First-principles data

According to DFT-HSE06, the MgZnMnF6 (10-11) surface [P-31c] (top layer F, then F and Zn, from the bulk band edges) has a surface ionization energy of 7.41 eV. At the DFT-r2SCAN level, the Ba5V5O14 (01-11) surface [P-3m1] (top layer Ba, then Ba and O, from the bulk band edges) shows a surface ionization energy of 1.89 eV. At the DFT-HSE06 level, the Na2Mg2FeH8 (110) surface [Pbam] (top layer H, then 2 Na, from the bulk band edges) shows a surface ionization energy of 4.50 eV. According to DFT-PBEsol, the GaAl2N3 (100) surface [I-4m2] (slab thickness = 7.8 Å) has a surface ionization energy of 5.56 eV. At the r2SCAN+D3(BJ) level, a sheet of W2MoS4Te2 [Cm] (1 layer) (remark: doubtful) shows a surface ionization energy of 4.83 eV. At the DFT-r2SCAN level, the Sr3ZnNb2O9 (01-11) surface [P-3m1] (top layer Sr3O3, then ZnNb2O6, from the bulk band edges) shows a surface ionization energy of 4.49 eV. According to HISS, the BeCN2 (100) surface [I-4m2] (slab thickness = 8.9 Å) has a surface ionization energy of 7.32 eV. At the DFT-r2SCAN level, the La5O2NS4 (001) surface [C2/m] (top layer a half-occupied layer of S, then S and La, from the bulk band edges) shows a surface ionization energy of 5.57 eV. At the DFT-HSE06 level, the YAuO (100) surface [P4/nmm] (slab thickness = 9.5 Å) shows a surface ionization energy of 3.77 eV. At the MVS level, the MgCu2Se2 (10-11) surface [R-3m] (slab thickness = 10.0 Å) shows a surface ionization energy of 5.15 eV. At the DFT-r2SCAN level, the (101) surface of AgZn2GaSe4 [I-42m] (ending in half a plane of Ag over Se, from the bulk band edges) shows a surface ionization energy of 5.69 eV. At the r2SCAN+rVV10 level, the SnCl4 (10-2) surface [P2_1/c] shows a surface ionization energy of 8.32 eV. According to r2SCAN+rVV10, the (011) surface of Y2TeS2 [Immm] has a surface ionization energy of 5.93 eV. At the r2SCAN+U level, the Ca3Co2O6 (11-1) surface [C2/c] (top layer 2 Ca, then 2 O, from the bulk band edges) shows a surface ionization energy of 3.76 eV. At the DFT-r2SCAN level, the KLiTe (001) surface [P4/nmm] shows a surface ionization energy of 3.29 eV. At the HSEsol+SOC level, the AgVF6 (100) surface [C2/m] (slab thickness = 3.9 Å) shows a surface ionization energy of 8.55 eV.